WSSe (P-6m2)
functional: GFN1-xTB (tight binding)
remark: doubtful: it relaxed to a cell whose proportions differ from the given one's by over 8%
volume: 18 Å3/atom

PdS2 (Pnnm, #58)
functional: r2SCAN
average Bader charge of Pd: 0.40 e
average Bader charge of S: -0.20 e